Compound, Space group, Method, Computed band gap Eg [eV]
K2AlCl4F, "P4/mmm, No. 123", r²SCAN+rVV10, 5.48